First-principles data

With DFT-LDA, we obtain for Si2 V1 (I4/mmm) a conventional cell volume (Z = 2) of 73.94 Å³.